monoclinic Hf₂ZrNi₂Pt₂As₄ [Pm]; r2SCAN; elastic constant C44 67.2 GPa; elastic constant C55 50.6 GPa; elastic constant C66 65.6 GPa; elastic constant C35 -21.5 GPa
orthorhombic Sr(OH)₂·H₂O [Pmc2₁]; r2SCAN+rVV10; calculated band gap E_g 5.01 eV
cubic Co₃CuN [Pm3̄m]; PBEsol; 300 K current-weighted mean free path of conduction electrons 5.0 nm; transport spin polarization P (majority minus minority) 52 %
trigonal Sr₂YSe₃ [P3̄m1]; r2SCAN+rVV10; visible light transmittance of a 10 nm film 93 %; width of the hyperbolic region 0.50 eV; mean interband ε″ (800–2500 nm) 5.8